r2SCAN+rVV10 run on ZnK2Br3Cl (P2_1/m) finished: cell volume V = 431.1 Å³, number of atoms in the cell = 14
r2SCAN meta-GGA run on Ga3Al2N2As3 (R3m) finished: cell volume V (hexagonal axes, Z = 3) = 538.2 Å³
vdW-DF-cx run on RuMnV2 (P4/mmm) finished: cell volume V = 49.68 Å³, number of atoms in the cell = 4
EAM (force field) run on Ag6Ni (R-3m) finished: cell volume V (hexagonal axes) = 352.7 Å³, number of atoms in the cell = 21